Computed values

LiBaCu2P2 (P-3m1) | DFT (r2SCAN) | shortest Cu–P distance 2.38 Å | shortest Li–Cu distance 2.55 Å | shortest Ba–P distance 3.24 Å
Zr₆Au₅In (Immm) | DFT (r2SCAN) | shortest Zr–Au distance 2.95 Å | shortest Au–In distance 3.04 Å
LaAsP (P2₁/c) | DFT (r2SCAN) | shortest As–P distance 2.34 Å | shortest La–P distance 3.01 Å
Zr₃Ti₂In₃ (P6₃/mcm) | DFT (r2SCAN) | smallest titanium–titanium separation d_min 2.83 Å | shortest Ti–In distance 2.91 Å | shortest Zr–In distance 2.93 Å
Th₄GeAsSe₂ (P2/m) | r2SCAN+rVV10 | shortest Th–Ge distance 2.95 Å | shortest Th–As distance 2.97 Å | shortest Th–Se distance 3.02 Å
Ca₂Pd₃In (R-3m) | DFT (r2SCAN) | shortest Pd–In distance 2.71 Å | shortest Ca–Pd distance 3.14 Å
SbS₂ (P2₁) | r2SCAN+rVV10 | smallest sulfur–sulfur separation d_min 2.06 Å | shortest Sb–S distance 2.44 Å
LuCu2O4 (C2/c) | DFT (r2SCAN) | shortest Cu–O distance 1.83 Å | shortest Lu–O distance 2.31 Å
CaGd₄O₇ (P-1) | DFT (r2SCAN) | shortest Gd–O distance 2.15 Å | shortest Ca–O distance 2.20 Å
Mg₅Ir₂Cu (Pbam) | DFT (r2SCAN) | shortest Mg–Cu distance 2.61 Å | shortest Mg–Ir distance 2.72 Å
Hf₃SbS₈ (R-3m) | r2SCAN+rVV10 | shortest Hf–S distance 2.55 Å | shortest Sb–S distance 2.59 Å
Nd₃Ti₄O₁₂ (Pnma) | r2SCAN+U | shortest Ti–O distance 1.83 Å | shortest Nd–O distance 2.35 Å
ScNbRu₂ (Fm-3m) | DFT (r2SCAN) | shortest Nb–Ru distance 2.74 Å | shortest Sc–Ru distance 2.74 Å
Y₂Ag₂SeS₃ (Cm) | DFT (r2SCAN) | shortest Ag–S distance 2.61 Å | shortest Ag–Se distance 2.67 Å | shortest Y–S distance 2.74 Å
Ra₃YbNb₂O₉ (P-3m1) | DFT (r2SCAN) | shortest Nb–O distance 1.95 Å | shortest Yb–O distance 2.28 Å | shortest Ra–O distance 2.96 Å
Yb₂RhRuO₆ (C2/m) | DFT (r2SCAN) | shortest Ru–O distance 1.98 Å | shortest Rh–O distance 2.02 Å | shortest Yb–O distance 2.22 Å
Rb2HgGeBr6 (R-3) | r2SCAN+rVV10 | shortest Ge–Br distance 2.74 Å | shortest Hg–Br distance 2.79 Å | shortest Rb–Br distance 3.47 Å
Sr₃Ca₄Zn (P4/mmm) | DFT (r2SCAN) | shortest Ca–Zn distance 3.25 Å | smallest calcium–calcium separation d_min 3.45 Å | smallest strontium–strontium separation d_min 3.90 Å
K3UPu2S6 (C2/m) | r2SCAN+rVV10 | shortest U–S distance 2.80 Å | shortest Pu–S distance 2.82 Å | shortest K–S distance 3.18 Å
C₈H₄Cl₂S₈ (C2/m) | r2SCAN+rVV10 | shortest C–H distance 1.09 Å | smallest carbon–carbon separation d_min 1.38 Å | shortest C–S distance 1.71 Å | shortest H–Cl distance 2.35 Å | shortest S–Cl distance 2.96 Å
CaCu₈Zn₃ (P3m1) | DFT (r2SCAN) | smallest copper–copper separation d_min 2.38 Å | shortest Cu–Zn distance 2.66 Å | shortest Ca–Cu distance 2.86 Å
Rb2EuMgSb2 (P-4m2) | r2SCAN+rVV10 | shortest Eu–Sb distance 3.11 Å | shortest Mg–Sb distance 3.11 Å | shortest Rb–Sb distance 3.75 Å
Ba2CuAu3Sn4 (P-4m2) | DFT (r2SCAN) | shortest Au–Sn distance 2.74 Å | shortest Cu–Sn distance 2.74 Å | shortest Ba–Cu distance 3.62 Å
La₁₂InGe₅ (Immm) | DFT (r2SCAN) | smallest germanium–germanium separation d_min 2.53 Å | shortest La–Ge distance 3.07 Å | shortest La–In distance 3.50 Å
HfV₂MoO₆ (R3) | r2SCAN+U | shortest V–O distance 1.98 Å | shortest Hf–O distance 2.03 Å | shortest Mo–O distance 2.13 Å
fergusonite gadolinium tantalate (C2/c) | DFT (r2SCAN) | shortest Ta–O distance 1.86 Å | shortest Gd–O distance 2.33 Å
C2H6NaO3PSe (P21/c) | r2SCAN+rVV10 | shortest H–C distance 1.09 Å | shortest C–O distance 1.44 Å | shortest P–O distance 1.50 Å | shortest C–Se distance 1.96 Å | shortest Na–O distance 2.25 Å
Ca₈PtAg₂ (C2/m) | DFT (r2SCAN) | shortest Ca–Pt distance 3.01 Å | shortest Ca–Ag distance 3.07 Å
BaCoTeO₆ (C2) | r2SCAN+U | shortest Co–O distance 1.85 Å | shortest Te–O distance 1.92 Å | shortest Ba–O distance 2.68 Å
KHF2 (R-3m) | DFT (r2SCAN) | shortest H–F distance 1.14 Å | shortest K–F distance 2.66 Å
Sm₄NBr₂Cl₃ (C2/m) | r2SCAN+rVV10 | shortest Sm–N distance 2.40 Å | shortest Sm–Cl distance 2.77 Å | shortest Sm–Br distance 2.95 Å
RbKH (R-3m) | r2SCAN+rVV10 | shortest K–H distance 2.92 Å | shortest Rb–H distance 3.03 Å | smallest potassium–potassium separation d_min 4.30 Å